With DFT-PBEsol, we obtain for breithauptite (NiSb) (P63/mmc) a unit cell volume (4 atoms) of 67.32 Å³.
Calculations on orthorhombic NbVO5 (Pmn21, #31) with PET-MAD-S 1.6 (machine-learned potential) yield a volume of the unit cell of 184.1 Å³, a number of formula units Z of 2 and a volume per atom of 13.15 Å³.
Calculations on monoclinic ordered Hf0.5Zr0.5Cl4 (P2, #3) with optB88-vdW yield a conventional cell volume of 268.2 Å³ and a number of atoms in the cell of 10.
Calculations on monoclinic ordered CdGeP0.5As1.5 (C2, #5) with PET-OMAD-S (machine-learned potential) yield a unit cell volume of 387.6 Å³ and a number of atoms in the cell of 16.
Calculations on monoclinic tin(II) tetrafluoroborate (C2/m, #12) with r2SCAN+rVV10 yield a volume of the conventional unit cell (22 atoms) of 255.4 Å³.
Calculations on trigonal tin dioxide (P3221, #154) with DFT-PBEsol yield a conventional cell volume of 148.1 Å³ and a number of atoms in the cell of 9.
Calculations on trigonal AgCuI2 (P3m1, #156) with MACE-MPA-0 (machine-learned potential) yield a unit cell volume of 127.8 Å³, a number of atoms in the cell of 4 and a volume per atom of 31.95 Å³.
With DFT-HSE06, we obtain for orthorhombic Y3Ni4Ge4 (Immm, #71) a cell volume V of 365.8 Å³ and a number of atoms in the cell of 22.
Calculations on CsBe4As3 (P4/mmm) with DFT-r2SCAN yield a unit cell volume (Z = 1) of 151.5 Å³.
Calculations on tetragonal Ni12Sn3Sb (P4/mmm, #123) with DFT-r2SCAN yield a unit cell volume of 200.6 Å³ and a number of atoms in the cell of 16.
With DFT-r2SCAN, we obtain for orthorhombic Sc2B3C (Cmcm, #63) a unit cell volume of 248.6 Å³, a number of formula units Z of 4 and a volume per atom of 10.36 Å³.
With DFT-PBE, we obtain for tetragonal IrPdGe (P4/nmm, #129) a unit cell volume (Z = 2) of 96.15 Å³ and a volume per atom of 16.03 Å³.
With PBE+U, we obtain for orthorhombic GdPd2Ga (Pnma, #62) a unit cell volume (16 atoms) of 303.5 Å³.
Calculations on tetragonal BaZn2Al2N4 (P4/m, #83) with DFT-r2SCAN yield a unit cell volume (Z = 2) of 225.4 Å³.
Calculations on triclinic Hg8Cd7WTe8S8 (P1, #1) with r2SCAN+rVV10 yield a conventional cell volume of 952.3 Å³ and a number of atoms in the cell of 32.
With DFT-r2SCAN, we obtain for orthorhombic Ca3AlAs3 (Pnma, #62) a unit cell volume of 687.1 Å³, a number of atoms in the cell of 28 and a volume per atom of 24.54 Å³.